DFT results

PdPtTi₂Si₄ in Pm by MACE-MPA-0 (machine-learned potential) (remark: doubtful: it relaxed to a cell whose proportions differ from the given one's by over 8%) => cell volume V (8 atoms) 125.7 Å³